DFT results

crystal	space group	method	n(Ni 3d) per atom summed over filled states	barycentre of the filled part of the Ni 3d band referenced to the Fermi energy [eV]	n(Ga 4s) per atom summed over filled states	barycentre of the filled part of the Ga 4s band referenced to the Fermi energy [eV]	n(Ga 4p) per atom summed over filled states	barycentre of the filled part of the Ga 4p band referenced to the Fermi energy [eV]
SrNi2Ga2	No. 139	r2SCAN meta-GGA	8.9	-1.84	1.4	-6.48	2.6	-2.43